Within r²SCAN+rVV10, Bi3TeI (space group R3m, rhombohedral) is found to have a crystallographic density Dx of 7.82 g/cm^3, an E_compound − E_competing phases of 20 meV/atom and an atomization energy per atom of 2.55 eV atom⁻¹.
ErVO3 (space group Pnma) was studied in r²SCAN+U, where its crystallographic density Dx equals 8.05 g/cm^3.